Simulation summary

- tetragonal RuCoFe4Cr2 (P-4m2), superlattice period 1 + 1: DFT-PBEsol (remark: doubtful) mean distance from Ru to its 12 nearest neighbours 2.518 Å